monoclinic Na₃NpPu₂Se₆ (C2/m, No. 12); r2SCAN+rVV10; volume of the unit cell (Z = 2) 635.0 Å³
cubic RuSeS (P2₁3, No. 198); r²SCAN; volume of the unit cell (12 atoms) 195.5 Å³
AlGa2N3 (Cc); GGA-PBE; volume of the unit cell (Z = 4) 275.5 Å³; volume per atom 11.48 Å³
trigonal NiCu₁₀Al₃ (P3m1, No. 156); PET-OMat-S (machine-learned potential); volume of the unit cell (14 atoms) 174.4 Å³
Ga3AlAs2Bi2 (Cmm2); GGA-PBEsol; volume of the unit cell 431.8 Å³; number of atoms in the cell 16
Nb2Sn4Sb (P4/mbm); r²SCAN; volume of the unit cell (Z = 2) 319.1 Å³
tetragonal LaY₂In (P4/mmm, No. 123); r²SCAN; volume of the unit cell (4 atoms) 124.2 Å³; volume per atom 31.06 Å³
Cu2Ta3S6 (Cm); GGA-PBE; volume of the unit cell (Z = 2) 388.7 Å³